Computed values

When a substitutional Mo impurity at the Ga site in wurtzite GaN (1 in 18) is calculated with PBEsol+SOC (remark: doubtful: the moment doesn't fit the electron count, so bands are partly filled on this k-mesh), the net spin magnetic moment per cell is 1.514 μ_B, the highest spin moment of any atom is 1.138 μ_B and the max. abs. orbital moment on a single atom is 0.032 μ_B.
We ran MS-B86bl on Hf substituting for Ta in Mg4AlTaO8 [F-43m] (1 in 4) and found that its net spin magnetic moment per cell is 0.998 μ_B and its highest spin moment of any atom is 0.052 μ_B.
We ran r2SCAN+D3(BJ)-ATM on a substitutional N impurity at the O site in OsRb2O2F4 [C2/m, monoclinic] (1 in 8) and found that its net spin magnetic moment per cell is 1 μ_B and its highest spin moment of any atom is 0.531 μ_B.
When a neutral Li interstitial in Ca3STe2 [P-3m1, trigonal] (24-atom cell) is calculated with DFT (PBEsol) (remark: doubtful: the moment doesn't fit the electron count, so bands are partly filled on this k-mesh), the net spin magnetic moment per cell is 0.649 μ_B and the highest spin moment of any atom is 0.024 μ_B.
When Co substituting for Cu in YCuSnS3 [Ama2] (1 in 6) is calculated with optB88-vdW, the net spin magnetic moment per cell is 2 μ_B and the highest spin moment of any atom is 1.717 μ_B.
When Sr substituting for Bi in Bi2Ge3O9 [P63/m] (1 in 4) is calculated with DFT (PBEsol), the net spin magnetic moment per cell is 0.993 μ_B and the highest spin moment of any atom is 0.153 μ_B.
When a neutral Rb self-interstitial in PtRb3H5 [P4/mbm, tetragonal] (36-atom cell) is calculated with TM (remark: doubtful), the net spin magnetic moment per cell is 0.000 μ_B and the highest spin moment of any atom is 0.000 μ_B.
When a substitutional Ce impurity at the Gd site in CuGdO2 [P63/mmc, hexagonal] (1 in 8) is calculated with r2SCAN meta-GGA (remark: doubtful), the net spin magnetic moment per cell is 50 μ_B.
When a substitutional Hg impurity at the Li site in Cu2Li2TeO6 [C2/m, monoclinic] (1 in 8) is calculated with DFT (PBEsol) (remark: doubtful: two programs disagree under PBEsol), the net spin magnetic moment per cell is 0.030 μ_B.
We ran LAK on a substitutional Te impurity at the Br site in LiBr [P42/mnm, tetragonal] (1 in 16) and found that its net spin magnetic moment per cell is 1 μ_B and its highest spin moment of any atom is 0.448 μ_B.
When a neutral Cs-site vacancy in PbCs2Cl2At2 [I4/mmm, tetragonal] (35-atom cell) is calculated with r2SCAN meta-GGA (remark: doubtful), the net spin magnetic moment per cell is 0.498 μ_B and the highest spin moment of any atom is 0.082 μ_B.
When a neutral Cu antisite on the Ni site (site 1 of 3) in Al6Cu2Ni3Co [Amm2, orthorhombic] (24-atom cell) is calculated with r2SCAN meta-GGA (remark: doubtful), the net spin magnetic moment per cell is 1.603 μ_B and the highest spin moment of any atom is 0.931 μ_B.
We ran r2SCAN meta-GGA on a neutral Mn-site vacancy (site 2 of 2) in MnLiPO5 [P-1, triclinic] (32-atom cell) (remark: doubtful: a reported test of magnetic order or of stability may not show what is said of it) and found that its net spin magnetic moment per cell is 1 μ_B.
When a substitutional Er impurity at the Zr site in TiZrSe4 [P2/m, monoclinic] (1 in 4) is calculated with HSE06+D3(BJ), the net spin magnetic moment per cell is 2.979 μ_B and the highest spin moment of any atom is 2.966 μ_B.
We ran r2SCAN meta-GGA on a neutral Si-site vacancy (site 2 of 2) in Si2GeN4 [P21/m, monoclinic] (28-atom cell) and found that its net spin magnetic moment per cell is 4 μ_B.
When I substituting for Se (site 2 of 3) in monoclinic As2Se3 [P21/c] (1 in 24) is calculated with DFT-LDA, the net spin magnetic moment per cell is 1 μ_B and the highest spin moment of any atom is 0.515 μ_B.